At the DFT-r2SCAN level, Ti3PtN2 (P63/mmc) shows a Pt 5d partial density of states at the Fermi level per eV per Pt atom of 0.30, a Ti 3d partial density of states at the Fermi level per eV per Ti atom of 0.65 and a N 2p partial density of states at the Fermi level per eV per N atom of 0.075.